hexagonal La2O3 in P-3m1, -1.5% uniaxial strain along [1-100]
functional: r2SCAN meta-GGA
average transverse strain: 0.677 %

hexagonal Ni₃Sn, -2% uniaxial strain along [0001]
functional: r2SCAN meta-GGA
average transverse strain: 0.612 %